Calculated properties

With r2SCAN+U, we obtain for the manganese chromium fluoride MnCrF4 [P21/c] a formation energy of -2.81 eV per atom. Calculations on AgMg3(CO3)4 [C2] with DFT (r2SCAN) yield a vibrational free energy (50 K) of 106 meV/atom, a vibrational free energy (100 K) of 105 meV/atom, a vibrational free energy (200 K) of 98 meV/atom, a vibrational free energy (298 K) of 85 meV/atom, a vibrational free energy (600 K) of 16 meV/atom and a vibrational free energy (1000 K) of -125 meV/atom. With r2SCAN+rVV10 shifted to the HSE06 gap, we obtain for the strontium zinc bismuth antimonide Sr2ZnBiSb [Cmc21] a refractive index at 589 nm (along a) of 4.51, a refractive index at 589 nm (along b) of 3.99 and a refractive index at 589 nm (along c) of 3.97. With r2SCAN+U, we obtain for the copper manganese vanadium oxide Cu3MnV4O14 [P1] a mean Bader basin volume (Cu) of 10.9 Å³, a mean Bader basin volume (Mn) of 11.1 Å³, a mean Bader basin volume (V) of 7.5 Å³ and a mean Bader basin volume (O) of 15.9 Å³. Calculations on C13H18BrNO2 [P-1] with r2SCAN+rVV10 yield a bulk over shear modulus of 2.06, a longitudinal sound speed of 3.67 km/s, a transverse sound speed of 1.99 km/s, a mean sound speed of 2.22 km/s, a Debye temperature of 318 K and a minimum lattice thermal conductivity of 0.99 W/(m K). Calculations on intermetallic FeCo5Ga6 [Immm] with DFT (r2SCAN) yield a mean Bader basin volume (Fe) of 11.7 Å³, a mean Bader basin volume (Co) of 12.0 Å³ and a mean Bader basin volume (Ga) of 11.6 Å³. With HSE06 + spin-orbit coupling, we obtain for p-type transport in lanthanum yttrium chromium nitride LaYCrN4 [P21/m] a highest power factor over relaxation time (300 K) of 9.9 ×10¹⁰ W/(m K² s), a highest power factor over relaxation time (600 K) of 19 ×10¹⁰ W/(m K² s) and a highest power factor over relaxation time (900 K) of 24 ×10¹⁰ W/(m K² s). Calculations on the scandium nickel germanide ScNi2Ge [Cmcm] with DFT (r2SCAN) yield a field gradient Vzz (Sc) of -1.40 ×10²¹ V/m², a field gradient's asymmetry (Sc) of 0.43, a quadrupole coupling size (Sc) of 7.44 MHz, a highest NQR line (Sc) of 1.56 MHz, a field gradient Vzz (Ni) of -2.20 ×10²¹ V/m² and a field gradient's asymmetry (Ni) of 0.99. With DFT (PBEsol), we obtain for Sr2FeZnO6 [Fm-3m] (at 6 GPa) a volume of 11.1 Å³ per atom. With DFT (r2SCAN), we obtain for Bi(SO4)F [C2/m] an elastic constant (C46) of -3.1 GPa. With r2SCAN + spin-orbit coupling, we obtain for Rb5PSe4F2 [Amm2] a valence spin splitting of 0.00 meV and a conduction spin splitting of 0.00 meV. With DFT (r2SCAN), we obtain for the sodium strontium iodide Na2SrI4 [C2/m] a lowest optical phonon at the zone centre (negative if imaginary) of 28.54 cm⁻¹, a mean electronic relative permittivity of 3.128 and a long-wavelength refractive index (mean over directions) of 1.769. Calculations on Pu4PCl5 [C2/m] with r2SCAN+rVV10 yield a formation energy of -2.03 eV per atom. Calculations on a N-for-S substitution in bulk Janus 2H-molybdenum sulfide selenide with r2SCAN+rVV10 with HSE06 band edges yield a transition level above valence band (0/-1) of 0.32 eV and a transition level below conduction band (0/-1) of 1.04 eV. Calculations on BiFeIO6 [P-31c] with DFT (r2SCAN) yield a net magnetic moment of 0.00 μB per atom. With DFT (r2SCAN), we obtain for CdGa4As4Se [R3m] (at 300 K) a frequency below which heat is carried (50%) of 63 cm-1 and a frequency below which heat is carried (90%) of 117 cm-1.